With r2SCAN+rVV10, we obtain for IO2 (P21/c) an energy above the convex hull of 13 meV atom⁻¹, a cohesive energy (E_coh) of 2.64 eV per atom, a crystal density of 5.56 g/cm3 and a formation energy E_f calculated with spin–orbit coupling (SOC) of -0.246 eV per atom. Measurements on it find a density of 4.97 g/cm³.
With r2SCAN+rVV10, we obtain for the cesium rubidium gold phosphide CsRb₂Au₃P₂ (R3̄m) an energy above the convex hull of 0.0 meV atom⁻¹, a cohesive energy (E_coh) of 3.20 eV per atom, a crystal density of 6.88 g/cm3 and a formation energy E_f calculated with spin–orbit coupling (SOC) of -0.575 eV per atom.
With r2SCAN+rVV10, we obtain for Cd₅TeS₄ (R3m) an energy above the convex hull of 33 meV atom⁻¹, a cohesive energy (E_coh) of 2.84 eV per atom, a crystal density of 5.08 g/cm3 and a formation energy E_f calculated with spin–orbit coupling (SOC) of -0.696 eV per atom.
With r2SCAN+rVV10, we obtain for RbBa₄P₃O (I4/mcm) an energy above the convex hull of 0.0 meV atom⁻¹, a cohesive energy (E_coh) of 4.10 eV per atom and a crystal density of 4.63 g/cm3.
Calculations on the vanadium oxide V₅O₁₂ (C2) with r2SCAN+U yield an energy above the convex hull of 50 meV atom⁻¹ and a crystal density of 3.13 g/cm3.
Calculations on MoSeS (P3̄m1) with r2SCAN+rVV10 yield an energy above the convex hull of 16 meV atom⁻¹, a cohesive energy (E_coh) of 4.78 eV per atom and a crystal density of 5.87 g/cm3.
Calculations on C₉H₁₈F₃O₃STe₂ (P1̄) with r2SCAN+rVV10 yield an energy above the convex hull of 188 meV atom⁻¹, a cohesive energy (E_coh) of 4.09 eV per atom, a crystal density of 2.33 g/cm3 and a formation energy E_f calculated with spin–orbit coupling (SOC) of -0.460 eV per atom.
With r2SCAN+U, we obtain for CoGeO₃ (R3̄) an energy above the convex hull of 4 meV atom⁻¹ and a crystal density of 6.03 g/cm3.
With DFT (r2SCAN), we obtain for the radium lutetium silver sulfide Ra₂LuAg₅S₆ (C2/m) an energy above the convex hull of 0.0 meV atom⁻¹, a cohesive energy (E_coh) of 3.99 eV per atom, a crystal density of 6.79 g/cm3 and a formation energy E_f calculated with spin–orbit coupling (SOC) of -1.174 eV per atom.
Calculations on the calcium phosphide CaP (P6̄2m) with DFT (r2SCAN) yield an energy above the convex hull of 0.0 meV atom⁻¹, a cohesive energy (E_coh) of 4.02 eV per atom and a crystal density of 2.45 g/cm3.
Calculations on the cerium actinium cobalt oxide CeAc₂CoO₆ (P2₁/c) with r2SCAN+U yield an energy above the convex hull of 62 meV atom⁻¹ and a crystal density of 8.26 g/cm3.
With r2SCAN+U, we obtain for CdCoTeO₆ (P3̄1c) an energy above the convex hull of 15 meV atom⁻¹, a crystal density of 6.21 g/cm3 and a formation energy E_f calculated with spin–orbit coupling (SOC) of -1.175 eV per atom.
Calculations on C₁₄H₃₂B₂MnO₁₈ (P1̄) with r2SCAN+rVV10 yield an energy above the convex hull of 99 meV atom⁻¹, a cohesive energy (E_coh) of 4.58 eV per atom and a crystal density of 1.63 g/cm3.
With r2SCAN+rVV10, we obtain for Tl3La2NpSe6 (C2/m) an energy above the convex hull of 0.0 meV atom⁻¹, a cohesive energy (E_coh) of 4.61 eV per atom, a crystal density of 7.12 g/cm3 and a formation energy E_f calculated with spin–orbit coupling (SOC) of -1.499 eV per atom.
Calculations on BaMoO₃(SeO₃) (P2₁/c) with DFT (r2SCAN) yield an energy above the convex hull of 0.0 meV atom⁻¹, a cohesive energy (E_coh) of 5.12 eV per atom and a crystal density of 5.06 g/cm3.
With r2SCAN+rVV10, we obtain for LuPS₄ (P1̄) an energy above the convex hull of 0.0 meV atom⁻¹, a cohesive energy (E_coh) of 4.57 eV per atom and a crystal density of 4.03 g/cm3.
Calculations on Cs₂(OH)Br (P2₁/m) with r2SCAN+rVV10 yield an energy above the convex hull of 22 meV atom⁻¹, a cohesive energy (E_coh) of 3.33 eV per atom and a crystal density of 4.06 g/cm3.
With r2SCAN+U, we obtain for the mercury chromium oxide Hg₆Cr₂O₉ (P2₁2₁2₁) an energy above the convex hull of 9 meV atom⁻¹, a crystal density of 7.92 g/cm3 and a formation energy E_f calculated with spin–orbit coupling (SOC) of -1.022 eV per atom.
Calculations on K₂UO₃S (Immm) with DFT (r2SCAN) yield an energy above the convex hull of 106 meV atom⁻¹, a cohesive energy (E_coh) of 5.16 eV per atom, a crystal density of 4.22 g/cm3 and a formation energy E_f calculated with spin–orbit coupling (SOC) of -2.524 eV per atom.
With DFT (r2SCAN), we obtain for Zn₃TeO₆ (C2/c) an energy above the convex hull of 6 meV atom⁻¹, a cohesive energy (E_coh) of 3.84 eV per atom, a crystal density of 6.15 g/cm3 and a formation energy E_f calculated with spin–orbit coupling (SOC) of -1.459 eV per atom.
Calculations on the tantalum cobalt antimonide Ta₄Co₅Sb₅ (I4̄) with DFT (r2SCAN) yield an energy above the convex hull of 0.0 meV atom⁻¹, a cohesive energy (E_coh) of 5.18 eV per atom, a crystal density of 10.65 g/cm3 and a formation energy E_f calculated with spin–orbit coupling (SOC) of -0.306 eV per atom.
Calculations on Ra2Fe2OSe2F2 (I4/mmm) with DFT (r2SCAN) yield an energy above the convex hull of 56 meV atom⁻¹, a cohesive energy (E_coh) of 4.67 eV per atom, a crystal density of 7.10 g/cm3 and a formation energy E_f calculated with spin–orbit coupling (SOC) of -2.230 eV per atom.
Calculations on ZnAt₂ (P4₂/nmc) with r2SCAN+rVV10 yield an energy above the convex hull of 0.0 meV atom⁻¹, a crystal density of 6.94 g/cm3 and a formation energy E_f calculated with spin–orbit coupling (SOC) of -0.345 eV per atom.
With r2SCAN+rVV10, we obtain for the silver zinc gallium telluride AgZn₂GaTe₄ (I4̄2m) an energy above the convex hull of 5 meV atom⁻¹, a cohesive energy (E_coh) of 2.86 eV per atom, a crystal density of 5.84 g/cm3 and a formation energy E_f calculated with spin–orbit coupling (SOC) of -0.404 eV per atom.